Computed values

Pt₂In₃ [P-3m1] / PBEsol+SOC / plasma energy (a) 5.5 eV / plasma energy (c) 3.8 eV
Zr₁₀Ge₇ [P-31m] / r2SCAN meta-GGA / plasma energy 2.5 eV / root mean square Fermi speed 0.32 ×10⁶ m/s / states of both spins at Fermi level 0.46 per eV per atom / electron phonon coupling lambda 0.33 / transport electron phonon coupling 0.35 / phonon energy below which half of the transport coupling lies 17 meV
HoPd₂Ge₂ [I4/mmm] / r2SCAN meta-GGA / plasma energy (a) 4.6 eV / plasma energy (c) 7.0 eV
C15 HfW2 [Fd-3m] / r2SCAN meta-GGA / plasma energy 4.6 eV / root mean square Fermi speed 0.64 ×10⁶ m/s / coupling weighted logarithmic mean phonon energy 17 meV / coupling weighted root mean square phonon energy 19 meV / lambda times mean square phonon energy 68 meV² / phonon energy below which half of lambda lies 18 meV